Computed values

With r2SCAN meta-GGA, we obtain for ThB4O8 [C2/c, No. 15] a mean linear thermal expansion at 300 K in the full quasi-harmonic approximation by r2SCAN of 4.3 10⁻⁶/K and a share of the positive part of the expansion at 300 K that modes with a negative Grüneisen parameter cancel, by r2SCAN of 0.00 %.